DFT-r2SCAN predicts that Zr3PdPt2In3 (space group P-62m) has a states at the Fermi level of 0.28 per eV per atom. DFT-r2SCAN predicts that NaCa2AcO4 (space group I4/mmm, No. 139) has an electron density of states mass of 1.2 m_e, an effective density of conduction states at 300 K of 3.1e+19 per cm³, a distance to the next conduction band of 0.00 eV, a hole mass of 0.77 m_e, a hole density of states mass of 7.5 m_e and an effective density of valence states at 300 K of 5.2e+20 per cm³. DFT-r2SCAN gives CsRb2PtO4 (space group Immm, No. 71) an energy above hull of 0.0 meV/atom, a cohesive energy of 3.61 eV/atom, a density of 5.42 g/cm³ and a formation energy with spin-orbit coupling of -1.214 eV/atom. DFT-r2SCAN gives LaMg3Rh8 (space group R3m, No. 160) an interband ε2 (3 eV) of 12 and an interband ε2 (5 eV) of 7.2.